Simulation summary

Ca2Pb3Sn3 intermetallic [No. 115] by PET-MAD-S 1.6 (machine-learned potential) -> unit cell volume 226.8 Å³, number of formula units Z 1, volume per atom 28.35 Å³
Ni4Al5 intermetallic [No. 2] by BEEF-vdW -> unit-cell volume (Z = 1) 115.0 Å³, volume per atom 12.78 Å³
tungsten titanium vanadium oxide WTiV2O8 [No. 6] by SevenNet-0 (machine-learned potential) -> conventional cell volume (Z = 1) 133.1 Å³
IrSTe [No. 8] by PBEsol -> volume of the unit cell 360.9 Å³, number of formula units Z 6
Ti2RhPtSi2 [P-6m2] by LDA -> cell volume (6 atoms) 82.69 Å³
Ti2MoPd3Ge3 [Amm2] by PBEsol -> volume of the unit cell 272.1 Å³, number of atoms in the cell 18
TaI4Br [No. 12] by r2SCAN+D4 -> volume of the unit cell (Z = 4) 936.2 Å³
gold copper tin antimonide Au2Cu2SnSb [No. 160] by PET-OMAD-S (machine-learned potential) -> cell volume V (hexagonal axes, Z = 3) 353.5 Å³